Simulation summary

Within GGA-PBEsol, La6Ni4N6Sb3P [Amm2] is found to have a unit cell volume of 688.6 Å³, a number of formula units Z of 2 and a volume per atom of 17.21 Å³.

BaLaFe2O6 [Fm-3m] was studied in SevenNet-l3i5 (machine-learned potential), where its volume of the unit cell equals 503.0 Å³, its number of formula units Z equals 4 and its volume per atom equals 12.57 Å³.

Within r²SCAN, Nd14Cu2P6S7 [R-3m] is found to have a volume of the conventional unit cell (hexagonal axes) of 2116 Å³, a number of atoms in the cell of 87 and a volume per atom of 24.32 Å³.

RbAgSrI4 [P2_1/m] was studied in r2SCAN+rVV10, where its unit cell volume equals 563.2 Å³ and its number of atoms in the cell equals 14.

NiCrO4 [Cmcm] was studied in GGA-PBEsol, where its conventional cell volume equals 265.8 Å³ and its number of atoms in the cell equals 24.

FeInIrS5 [P3m1] was studied in r2SCAN+rVV10, where its conventional cell volume (8 atoms) equals 151.9 Å³.

Sr2AlFeO6 [Fm-3m] was studied in r²SCAN (remark: not the ground state), where its unit-cell volume (40 atoms) equals 429.0 Å³ and its volume per atom equals 10.73 Å³.

Within r²SCAN, WBeB [Pnma] is found to have a conventional cell volume (Z = 4) of 113.5 Å³ and a volume per atom of 9.460 Å³.

Within GGA-PBEsol, Zr3C2 [P4/mbm] is found to have a cell volume (10 atoms) of 132.2 Å³ and a volume per atom of 13.22 Å³.

In3BN4 [Pm] was studied in GGA-PBE, where its volume of the unit cell equals 106.4 Å³ and its number of formula units Z equals 1.

Within r²SCAN, BeSiN2 [P-4m2] is found to have a volume of the conventional unit cell (4 atoms) of 33.12 Å³.

Within MACE-MPA-0+D3(BJ) (machine-learned potential), LiO [P-6m2] is found to have a conventional cell volume of 33.70 Å³ and a number of atoms in the cell of 4.